| Formula | Space group | Functional | Result |
|---|---|---|---|
| AuCu3-type LaPd3 | - | DFT-PBE | volume of the unit cell (Z = 1) 75.70 Å³ |
| Fe3Ni2Cu3 | P2/m | DFT-r2SCAN | unit cell volume (16 atoms) 182.4 Å³ |
| Ba4IrGa3 | Pmm2 | DFT-r2SCAN | unit cell volume 267.5 Å³; number of atoms in the cell 8 |
| B1 ZrC | - | DFT-PBE | cell volume 104.4 Å³; number of formula units Z 4 |
| GaGeTe3 | P-31m | r²SCAN+rVV10 | unit cell volume (Z = 2) 299.2 Å³ |
| EuTiNbO6 | P212121 | DFT-r2SCAN | volume of the conventional unit cell 433.8 Å³; number of atoms in the cell 36 |
| SrCa2SnO | P4/mmm | LAK | unit cell volume (Z = 1) 123.4 Å³ |
| hexagonal Laves phase HfAl2 | - | r²SCANh | volume of the unit cell 204.8 Å³; number of atoms in the cell 12 |
| UIrSn2 | Immm | DFT-r2SCAN | volume of the unit cell 750.5 Å³; number of atoms in the cell 32 |
| L21 Cu2HfAl | - | DFT-r2SCAN | cell volume V (Z = 4) 233.8 Å³ |
| CSi3 | R3 | GFN1-xTB (tight binding) | cell volume V (hexagonal axes) 575.4 Å³; number of formula units Z 9 |
| SnO2 | Pna21 | DFT-PBE | conventional cell volume (Z = 4) 255.8 Å³ |
| Lu2H2TeSe | P3m1 | DFT-r2SCAN | unit-cell volume (12 atoms) 204.8 Å³ |
| Al4BSb2As3 | Imm2 | DFT-PBEsol | conventional cell volume (20 atoms) 463.8 Å³ |
| Sc5Ga3 | P63/mcm | PET-OMATPES (a learned potential that was trained on r²SCAN), at its own relaxed structure and not DFT's | unit cell volume (16 atoms) 337.0 Å³ |
| alpha-PtO2 | P-3m1 | PET-OMat-S+D3(BJ) (machine-learned potential) | unit cell volume 35.90 Å³; number of formula units Z 1 |
| Al4AsP3S8Se8 | C2 | PET-OMat-S (machine-learned potential) | cell volume V 1261 Å³; number of atoms in the cell 48; volume per atom 26.26 Å³ |
| Ni3Ga2Al | P4/mmm | DFT-r2SCAN | unit cell volume (Z = 1) 71.10 Å³ |
| γ-Ge3N4 | Fd-3m | DFT (LDA) | unit cell volume (Z = 8) 544.2 Å³ |
| Ti4MoRu3 | P4/mmm | DFT-PBEsol | volume of the conventional unit cell 115.3 Å³; number of formula units Z 1 |
| NbOI2 | C2 | r²SCAN+D3(BJ) | unit cell volume 436.5 Å³; number of formula units Z 4 |
| W4S2Se3Te3 | P3m1 | rVV10 | cell volume 269.2 Å³; number of formula units Z 1 |
| Fe4CoSn | P4/mmm | DFT-PBEsol | unit-cell volume 73.41 Å³; number of atoms in the cell 6; volume per atom 12.23 Å³ |
| Ba4Sr3MgGe4 | Pm | MACE-MPA-0+D3(BJ) (machine-learned potential) | cell volume (12 atoms) 397.8 Å³; volume per atom 33.15 Å³ |